CaY2Te4 (P2/m) was studied in HSE06 hybrid DFT, where its magnetic moment equals 0.0 μB per atom.
cubic BeHg3Te4 (P-43m, No. 215) was studied in r2SCAN+rVV10, where its magnetic moment equals 0.0 μB per atom.
Within r2SCAN meta-GGA, hexagonal CSb3Th5 (P63/mcm, No. 193) is found to have a magnetic moment of 0.0 μB per atom.
tetragonal AlCoRh2 (P4/mmm, No. 123) was studied in r2SCAN meta-GGA, where its magnetic moment equals 0.8 μB per atom.
Within revTPSS, β-ferrous sulfate (remark: in its own antiferromagnetic order) is found to have a magnetic moment of 0.0 μB per atom.
cubic MoRb4S4 (P-43m, No. 215) was studied in r2SCAN meta-GGA, where its magnetic moment equals 0.2 μB per atom.
Within r2SCAN meta-GGA, trigonal C5Ta6Te (P-3m1, No. 164) is found to have a magnetic moment of 0.0 μB per atom.
tetragonal IrLa4 (I41/amd, No. 141) was studied in GGA-PBEsol, where its magnetic moment equals 0.0 μB per atom.